Simulation summary

P42/mnm MgF2(100) on Pnnm PtO2(100), fit 2 by r2SCAN+rVV10 -> interface separation energy 2.53 J m⁻², minimum atom–atom distance between film and substrate 1.99 Å, interface dipole -0.458 eV
vanadium(IV) oxide [No. 14] by r2SCAN+U -> nearest-neighbour bond length d(V–O) 1.74 Å